Calculations on In₃AgBa in Cmcm with DFT (r2SCAN) yield a CIELAB lightness L* of 78, a CIELAB red-green coordinate a* of 3, a CIELAB b* of -2 and a chroma C* of 4.
Calculations on GaNbTaC in P-6m2 with DFT (r2SCAN) yield a CIELAB lightness L* of 74, a CIELAB red-green coordinate a* of 1, a CIELAB b* of -2 and a chroma C* of 2.